With DFT (r2SCAN), we obtain for the 189Os Mössbauer spectrum of Rb3K2OsO6 [C2/m] an Os isomer shift relative to a ¹⁸⁹Ir source of -1.67 mm/s.

With r2SCAN+rVV10, we obtain for W3MoTe6Se2 [P-6m2] (at 300 K) a lattice thermal conductivity along the a axis within a single 100 nm grain of 14 W/m·K, a grain-interior phonon thermal conductivity parallel to b at 100 nm grain size of 14 W/m·K and a κ_L along c in a single 100 nm grain of 0.29 W/m·K.

With HISS, we obtain for cubic Ni₂GeO₄ [#227] a calculated band gap of 5.09 eV.

With DFT (r2SCAN), we obtain for La2Pt4SnSi3 [P-4m2] a L* value of 73, a CIELAB red-green coordinate a* of 3, a CIELAB yellow-blue coordinate b* of 0.00 and a chroma (C*_ab) of 3.

Calculations on Y2Cu2Te [P-6m2] with HSEsol yield a lowest optical-branch frequency at the BZ center (negative for an imaginary mode) of 62.72 1/cm.

With DFT (r2SCAN), we obtain for tetragonal LaIrPtSn₂ [#129] a cell volume per atom of 22.4 A^3/atom.

Calculations on monoclinic Na₃Ni(AsO₄)(CO₃) [#11] with r2SCAN+U yield a calculated band gap of 4.03 eV.

Calculations on tetragonal Sc₅Ni₄Al [#123] with DFT (r2SCAN) yield an ε″ (interband, 0.5 eV) of 48, an ε″ (interband, 0.75 eV) of 25, an ε″ (interband, 1 eV) of 15, an ε″ (interband, 1.25 eV) of 13, an ε″ (interband, 1.5 eV) of 10 and an ε″ (interband, 2 eV) of 10.

With DFT-PBEsol, we obtain for tetragonal Ta₂TiMo₅ [#139] a cell volume per atom of 15.8 A^3/atom.

With r2SCAN+rVV10, we obtain for monoclinic C₁₀H₁₀ClNO [#4] an occupation n_2p per N atom of 2.8, a VBM-referenced center of mass of the occupied N 2p partial DOS of -6.42 eV, an occupation n_3p per Cl atom of 5.7 and a VBM-referenced center of mass of the occupied Cl 3p partial DOS of -0.95 eV.

Calculations on NiAs-type MgSe [P63/mmc] with mBJ yield a calculated band gap of 3.40 eV. In the lab, MgSe (zinc blende, F-43m) shows a band gap of 4.05 eV (300 K).

Calculations on trigonal SrMgCu₂Si₂ [#164] with DFT (r2SCAN) yield an electronic DOS at the Fermi energy of 0.39 per eV per atom.

With PBEsol0, we obtain for monoclinic Mg₂Zn₄SSe₂Te₃ [#6] a calculated band gap of 2.61 eV.

With r2SCAN+U, we obtain for orthorhombic ZnV₃O₈ [#45] a Curie temperature (Tc) of 2.8 K, a mean-field ordering temperature of 4.5 K, a Curie–Weiss θ of 4.5 K, a spin wave (SW) bandwidth W_SW of 4.6 meV, a magnon stiffness of 7.8 meV Å² and an exchange stiffness A of 0.02 pJ/m.

With DFT (r2SCAN), we obtain for IrGaB [Cmcm] an Ir 5d projected DOS at the Fermi level (states/eV per Ir atom) of 0.35, a Ga 4s projected DOS at the Fermi level (states/eV per Ga atom) of 0.11, a Ga 4p projected DOS at the Fermi level (states/eV per Ga atom) of 0.23 and a B 2p projected DOS at the Fermi level (states/eV per B atom) of 0.10.

Calculations on orthorhombic YPdAl₂ [#63] with DFT (r2SCAN) yield a worst-axis ρ_0λ of 27.4 ×10⁻¹⁶ Ω m².

With r2SCAN+rVV10, we obtain for trigonal MoRu₆Co₃ [#156] a magnetic moment of 0.56 Bohr magnetons per atom.

Calculations on Fdd2 Sr3As4(010) on Fddd RuAl2(001) with r2SCAN+rVV10 yield a separation work of 1.38 J/m², a shortest nearest-neighbour distance across the interface of 2.42 Å and a dipole potential step across the interface of -1.30 eV.

With r2SCAN + SOC, we obtain for trigonal Li₃LuSb₂ [#164] a r2SCAN band gap with spin-orbit coupling of 0.00 eV.

Calculations on triclinic BaHf₁₅O₃₁ [#1] with DFT (r2SCAN) yield an energy above the hull (EAH) of 91 meV per atom, an atomization energy per atom of 7.64 eV/atom, a ρ_calc of 9.72 g/cm3 and a ΔH_f (incl. SOC) of -3.690 eV/atom.

With DFT (r2SCAN), we obtain for orthorhombic Sr₂Pd₂Cu [#71] (remark: metallic, and in good metals electrons carry most of the heat) a bulk modulus divided by modulus of rigidity of 2.35, a longitudinal sound velocity v_L of 3.81 km s⁻¹, a transverse sound velocity of 1.99 km s⁻¹, an average speed of sound of 2.22 km s⁻¹, a Debye characteristic temperature of 232 K and a κ_L,min of 0.53 W/m·K.

Calculations on monoclinic SnNbO₄ [#8] with r2SCAN shifted to the HSE06 gap yield a n (λ = 589 nm, E at 36° to a) of 2.47, a refractive index at 589 nm at 33° to the c axis of 2.50 and a RI at 589 nm (along b) of 2.51.

Calculations on hole-type charge carriers in monoclinic PbGe(PO₄)₂ [#15] with r2SCAN + SOC yield a Seebeck coefficient (1e+18 cm⁻³ doping, 300 K) of 600 uV/K, a Seebeck coefficient (1e+19 cm⁻³ doping, 300 K) of 402 uV/K, a Seebeck coefficient (1e+20 cm⁻³ doping, 300 K) of 213 uV/K and a Seebeck coefficient (1e+21 cm⁻³ doping, 300 K) of 73 uV/K.

Calculations on triclinic C₁₀H₁₂FeN₆O₂PdS₄ [#2] with r2SCAN+rVV10 yield an occupation n_2p per O atom of 4.6, a VBM-referenced center of mass of the occupied O 2p partial DOS of -5.92 eV, an occupation n_2p per N atom of 3.5, a VBM-referenced center of mass of the occupied N 2p partial DOS of -5.45 eV, an occupation n_1s per H atom of 0.6 and a VBM-referenced center of mass of the occupied H 1s partial DOS of -6.78 eV.

Calculations on monoclinic Ta₂NiSe₇ [#12] with r2SCAN+rVV10 yield a first-neighbor distance r(Ni–Se) of 2.39 Å, a first-neighbor distance r(Ta–Se) of 2.47 Å and a first-neighbor distance r(Se–Se) of 2.57 Å.

Calculations on orthorhombic Ba₂Pd₃As₃ [#71] with DFT (r2SCAN) yield a L* value of 70, a CIELAB red-green coordinate a* of -1, a CIELAB yellow-blue coordinate b* of 2 and a chroma (C*_ab) of 3.

With DFT (r2SCAN), we obtain for AuIn3O6 [P-1] a magnetic moment of 0.00 Bohr magnetons per atom.

With PET-OMAD-S (machine-learned potential), we obtain for trigonal InGa₅N₅As [#156] (remark: doubtful: it includes the strain energy of another functional's geometry) a ΔH_f of -0.41 eV/atom.

Calculations on rhombohedral Ba₃Rh₆PtB₂ [#166] with DFT (r2SCAN) yield a hyperbolic bandwidth of 0.00 eV and an absorptive part ε_2 of the interband dielectric function averaged from 800 to 2500 nm of 43.

Calculations on hexagonal WRh₃ [#194] with DFT (LDA) yield a DOS within ~0.2 eV of E_F of 0.711 states/eV per atom.

Calculations on the (010) surface of SrAlB3O7 [Cmme] (ending in SrO over B, from the bulk band edges) with DFT (r2SCAN) yield a surface ionization potential of 4.76 eV.

Calculations on tetragonal Co₈Pt [#139] with DFT-PBEsol yield a compression modulus of 244 GPa.